First-principles data

Bi2OS2(001) on top of hexagonal MoS2(0001) / r2SCAN+rVV10 / work of separation 0.367 J/m^2 / shortest interatomic distance across the interface 3.54 Å / interface dipole potential -0.105 eV
NpOF [Pmmn] / r2SCAN / electron m* (∥ b) 2.1 m₀ / electron mass parallel to the a-axis 5.8 m₀ / conduction-band effective mass along c 9.7 m₀
K8Os3Nb5O24 [Pm-3m] / HSE06 / theoretical band gap 0.5 eV
Li3SmBi2 [P-3m1] / r2SCAN / optical dielectric constant (real part, 633 nm) 8.8 / dielectric loss factor ε″ at 633 nm wavelength 16
Gd4Al4O11 [Pm], (010) surface, ending in half a plane of Gd2O over 2 O / r2SCAN / sphere-integrated magnetisation of the outermost gadolinium atoms 6.85 Bohr magnetons
Ba2CdAmO6 [Fm-3m] / r2SCAN / energy above the convex hull 0.0 meV/atom / atomization energy per atom 4.90 eV atom⁻¹ / crystal density 7.64 g/cm3 / formation energy with SOC -2.536 eV atom⁻¹
Au7In2SnSb2 [C2/m] / r2SCAN / ε″ (interband, 3 eV) 9.6 / ε″ (interband, 5 eV) 4.7
glassy Ta3SiN / r2SCAN (remark: a learned potential made the glass; some cells are partly ordered) / volumetric mass density 13.0 g/cm3